At the r2SCAN+rVV10 with HSE06 band edges level, R-3m RbErS2(10-11) on Fd-3m Si(100), fit 2 (remark: 4f levels left out) shows a valence offset (film less substrate) of -1.77 eV and a conduction offset (film less substrate) of 0.278 eV.

At the r2SCAN+rVV10 level, V(CN2)F [Cmcm, No. 63] shows a hole density of states mass of 3.2 m_e, an effective density of valence states at 300 K of 1.4e+20 per cm³ and a distance to the next valence band of its spin of 0.18 eV.

According to r2SCAN+rVV10, Cs3La3HfS8 [R-3m] has a mean Bader basin volume (Cs) of 37.3 Å³, a mean Bader basin volume (La) of 21.6 Å³, a mean Bader basin volume (Hf) of 12.8 Å³ and a mean Bader basin volume (S) of 34.0 Å³.

At the r2SCAN level, Sc3CuAl3Ge2 [P-62m] shows a volume of 17.2 Å³/atom.

According to HSE06, SrCa2Br6 [C2/m, No. 12] has a theoretical layer band gap of 6.38 eV.

At the r2SCAN+rVV10 level, Rb3Tl3MgCl8 [R-3m, No. 166] shows a distance to the next valence band of 0.00 eV.

At the r2SCAN level, Sc4ON3 [Pm-3m] shows a shear modulus of 164 GPa, a Young's modulus of 391 GPa, a Poisson ratio of 0.19, a density of 4.40 g/cm³, a hydrostatic bulk modulus of 211 GPa and a universal anisotropy index of 0.00.

According to r2SCAN+rVV10, RbCeGaS4 [P21/m] has an energy above hull of 71 meV/atom, a cohesive energy of 4.47 eV/atom and a density of 3.91 g/cm³.

According to r2SCAN+U, MnPtTeO6 [P-31c, No. 163] has a rms displacement along one axis at 0 K (Mn) of 0.044 Å, a rms displacement along one axis at 0 K (Pt) of 0.025 Å, a rms displacement along one axis at 0 K (Te) of 0.028 Å and a rms displacement along one axis at 0 K (O) of 0.053 Å.

According to AM05, Nb6MoRu [Pm-3, No. 200] has a density of states within about 0.4 eV of the Fermi level of 1.002 states/eV per atom.

At the HSE12s level, InAl6N7 [R3m, No. 160] (+1% uniaxial strain along [0001], other dimensions held) shows a theoretical smallest direct gap of 2.532 eV.

According to r2SCAN, a (001)-oriented PrCoSb2 surface [P4/nmm, No. 129] (top layer Pr, then Sb) has a work function of 2.50 eV.